Pd₂Pt₂Sn (C2/m) / r2SCAN / unscreened plasma energy of free electrons: 5.56 eV / least unscreened plasma energy over polarisations: 5.32 eV / lowest plasmon: 21.32 eV / plasmonic quality −ε1/ε2 at 633 nm: 0.38 / sunlight absorbed by an opaque piece: 35 % / daylight through a 10 nm film: 25 %
Zr₃N₄ (R3̄m) / r2SCAN / electron effective mass: 0.82 electron masses
Rb₂TaCl₆ (I4/mmm) / r²SCAN+rVV10 shifted to the HSE06 gap / calculated onset above band gap: 0.25 eV / onset of direct absorption at 10 per μm: 2.73 eV / direct absorption at 589 nm: 0.29 per μm / efficiency of an ideal solar cell 0.5 μm thick by direct absorption: 6.8 %
SrBi₂Ta₂O₉(100) on a SnO(001) substrate / r²SCAN+rVV10 with HSE06 band edges / valence offset (film less substrate): -2.96 eV / conduction offset (film less substrate): 0.53 eV
ScAlSn (Cmcm) / r2SCAN / permittivity at 633 nm (ε1): 1.1 / permittivity at 633 nm (ε2): 21
Sr₆Rh₂Sn (Immm) / r2SCAN / magnetic moment: 0.13 μB per atom
CoMn₃O₈ (P6₃mc) / r²SCAN+U / mean spins within spheres (Co): 0.90 μB / mean spins within spheres (Mn): 2.60 μB
InBiTa₂O₈ (P1̄) / PBEsol / static dielectric constant: 38.5
MgNiGeO₄ (Imma), at 600 K / r²SCAN+U / frequency below which heat is carried in 100 nm grains (50%): 123 cm-1 / frequency below which heat is carried in 100 nm grains (90%): 296 cm-1
Ba3CoRu2O9 (P-3m1) / r²SCAN+U / rms displacement at 298 K (O, c): 0.081 Å / rms displacement at 298 K (O, perpendicular to c): 0.081 Å
NbRhIn (P63/mmc) / r2SCAN / interband ε2 (3 eV): 15 / interband ε2 (5 eV): 9.6
Th₅Bi₃ (P6₃/mcm) / r²SCAN+rVV10 / sizes of spin moments (with spin-orbit coupling, Th): 0.07 μB / net spin moment (with spin-orbit coupling): 0.79 μB per formula unit
Ca2ScHfBi4 (P2/m) / r²SCAN+rVV10 / mean Bader basin volume (Ca): 15.2 Å³ / mean Bader basin volume (Sc): 12.9 Å³ / mean Bader basin volume (Hf): 17.3 Å³ / mean Bader basin volume (Bi): 44.1 Å³
yavapaiite-type BaGeP₂O₈ / HSE06 / calculated smallest direct gap: 6.649 eV
RbLuO₂ (R3̄m) / r2SCAN / bulk over shear modulus: 1.63 / longitudinal sound speed: 4.79 km/s / transverse sound speed: 2.78 km/s / mean sound speed: 3.08 km/s / Debye temperature: 362 K / minimum lattice thermal conductivity: 0.90 W/(m K)
BaPd2As2 (P4/mmm), neutral As vacancy, As-rich / r2SCAN / unrelaxed formation energy: 1.88 eV / change of net moment: 0.0 μB
PuPt2 (Fd-3m) / PBEsol+SOC / magnetic moment: 1.57 μB per atom
orthorhombic perovskite CaMnO₃ / Meep, on r²SCAN+U+rVV10 with the gap of HSE06 / wire-grid extinction ratio at 248 nm: 35.2 dB / wire-grid transmittance at 248 nm: 44 %
hexagonal Ni₃In, +4.5% biaxial strain in the (11-20) plane, other dimensions held / r2SCAN / lowest optical phonon at the zone centre (negative if imaginary): 73.25 cm⁻¹
In₄GeS₃ (I4/mmm), n-type conduction / r²SCAN + SOC (remark: The undoped crystal's own electrons and holes change the coefficient by 10 μV/K or more up to 10²¹ per cm³ at 300 K, up to 10²¹ at 600 K and up to 10²¹ at 900 K, and the second set's often at heavier doping and lower temperature too. Those values hang on the overlap, and on giving electrons and holes the same relaxation time. r2SCAN can close a real gap. HSE06 gives these bands no gap) / Seebeck coefficient at 300 K (doping 1e+18 per cm³): -3 μV/K / Seebeck coefficient at 300 K (doping 1e+19 per cm³): -3 μV/K / Seebeck coefficient at 300 K (doping 1e+20 per cm³): -2 μV/K / Seebeck coefficient at 300 K (doping 1e+21 per cm³): -1 μV/K
AgPbSeF (P4/nmm), -1% biaxial strain in the (001) plane / r2SCAN / lowest optical phonon at the zone centre (negative if imaginary): 34.82 cm⁻¹ / mean electronic relative permittivity: 8.517 / long-wavelength refractive index (mean over directions): 2.918
La6Ag3N (P21/c) / r2SCAN / magnetisation: 0.062 T / spin polarisation at Fermi level: 1 %
1L α-In₂Se₃ (octahedral In down)/W(110) interface / r²SCAN+rVV10 (remark: the sheet didn't stay whole) / unrelaxed work of separation: 5.13 J/m² / spacing: 1.97 Å / work function of the contact: 4.99 eV / change of vacuum level on adding the sheet: -0.732 eV
CaV₂O₆ (C2/m), substitutional Nd on the Ca site (Nd_Ca), in the growth that favours it most / r²SCAN with HSE06 band edges (remark: further charges may be stable) / formation energy with Fermi level at valence band top (charge +1): -2.35 eV / formation energy with Fermi level at valence band top (charge 0): 1.08 eV
Nb₂Rh₅Pt₅ (C2/m) / r2SCAN / electrons per atom (filled shells, Nb 4d): 4.0 / band centre from the Fermi level (filled shells, Nb 4d): -3.53 eV / electrons per atom (filled shells, Rh 4d): 8.2 / band centre from the Fermi level (filled shells, Rh 4d): -2.76 eV / electrons per atom (filled shells, Pt 5d): 8.8 / band centre from the Fermi level (filled shells, Pt 5d): -3.94 eV
LiSrAs (Pnma) / HSE06 + SOC / undoped Seebeck coefficient (a, 900 K): 318 μV/K / undoped Seebeck coefficient (b, 900 K): -436 μV/K / undoped Seebeck coefficient (c, 900 K): 170 μV/K
Y₂AlInO₆ (Cm), -1% biaxial strain in the (100) plane / r²SCAN+rVV10 / calculated band gap: 3.37 eV
Y₂MgZn₇ (P4̄m2) / r2SCAN / bulk modulus: 76 GPa
ZrMo₂O₈ (P3̄m1), +1% uniaxial strain along [1-100] / rev-vdW-DF2 / energy relative to the unstrained cell: 0.318 meV/atom / uniaxial stress, positive in tension: 0.665 GPa
Zr₂Ga₂Al (C2/m) / r2SCAN / bulk modulus: 120 GPa
ZrSe2 on PtTeS / r²SCAN+rVV10 with HSE06 band edges (remark: this method failed a lab check: barrier for holes) / hole barrier from the lower sheet into the upper: -0.442 eV
LaY₂Co₄Ga₂ (C2/m) / r2SCAN / formation energy: -0.30 eV per atom